Calculated properties

Ba2RhTaO6 [Fm-3m] by r2SCAN => O NQR frequency ν_NQR (highest line) 1.55 MHz